Computed values

* melt-quenched amorphous FeHfCr (atomic ratio Fe:Hf:Cr = 76:16:8): r²SCAN (remark: a learned potential made the glass) vibrational entropy S_vib at 300 K 3.88 k_B per atom, energy of zero-point motion 33.2 meV/atom
* CeIrGe3 in I4mm: r²SCAN distance to the convex hull 0.0 meV/atom, cohesive energy 5.28 eV/atom, total DOS at the Fermi energy 0.28 per eV per atom, bare linear specific-heat coefficient γb 3.35 mJ/(mol K²), calculated density 9.30 g/cm3, formation energy with SOC -0.725 eV/atom; vs experimental value: Sommerfeld coefficient = 80 mJ/(mol K²) (BaNiSn3 type)
* CrV2Te6 in #12: r2SCAN+rVV10 distance to the convex hull 86 meV/atom, cohesive energy 3.59 eV/atom, total DOS at the Fermi energy 0.47 per eV per atom, bare linear specific-heat coefficient γb 10.08 mJ/(mol K²), calculated density 6.52 g/cm3, formation energy with SOC -0.406 eV/atom
* FePdSbO6 in P-31c: r2SCAN+U entropy of lattice vibrations at 50 K 5.4 J/(mol K), entropy of lattice vibrations at 100 K 27.9 J/(mol K), entropy of lattice vibrations at 200 K 88.2 J/(mol K), entropy of lattice vibrations at 298 K 144.9 J/(mol K), entropy of lattice vibrations at 600 K 276.3 J/(mol K), entropy of lattice vibrations at 1000 K 384.3 J/(mol K)
* Pr2Ni3Ge5 in #72: r2SCAN+DMFT at 600 K with a fixed double counting (remark: 4f levels left out) magnetic-ion contribution to the states at the poorer edge of the DMFT gap (0 if there is no gap or a wide band sets it) 0.00 %, electronic heat capacity coefficient by DMFT 7.6 mJ/(mol K²)
* beta-MoB: PBEsol+DMFT electronic specific-heat coefficient γ 2.302 mJ/(mol K²); vs experimental value: MoB (phase not stated): Sommerfeld coefficient = 2.32 mJ/(mol K²)
* Pt3Pd2 in P-3m1, on the lattice of Pt3Au2: PBEsol+DMFT electronic specific-heat coefficient γ 23.735 mJ/(mol K²)
* Pt7ZnGe2 in #139: r²SCAN distance to the convex hull 7 meV/atom, cohesive energy 5.30 eV/atom, total DOS at the Fermi energy 0.47 per eV per atom, bare linear specific-heat coefficient γb 11.1 mJ/(mol K²), calculated density 16.49 g/cm3, formation energy with SOC -0.358 eV/atom
* InGa6Al in #123: r²SCAN distance to the convex hull 137 meV/atom, cohesive energy 2.74 eV/atom, total DOS at the Fermi energy 0.36 per eV per atom, bare linear specific-heat coefficient γb 6.80 mJ/(mol K²), calculated density 6.21 g/cm3
* YNiIn2 in Cmcm: r²SCAN heat capacity at 50 K and constant volume 38.4 J/(mol K), heat capacity at 100 K and constant volume 74.4 J/(mol K), heat capacity at 200 K and constant volume 92.4 J/(mol K), heat capacity at 298 K and constant volume 96.4 J/(mol K), heat capacity at 600 K and constant volume 98.8 J/(mol K), heat capacity at 1000 K and constant volume 99.6 J/(mol K)
* Mn2N in #162: r²SCAN distance to the convex hull 43 meV/atom, cohesive energy 4.20 eV/atom, total DOS at the Fermi energy 0.34 per eV per atom, bare linear specific-heat coefficient γb 2.43 mJ/(mol K²), calculated density 6.18 g/cm3; vs experimental value: Mn2N (phase not stated): density = 6.51 g/cm³ (X-ray)
* Sr3Zn4Ge2 in #12: r²SCAN distance to the convex hull 29 meV/atom, cohesive energy 2.60 eV/atom, total DOS at the Fermi energy 0.43 per eV per atom, bare linear specific-heat coefficient γb 9.09 mJ/(mol K²), calculated density 5.03 g/cm3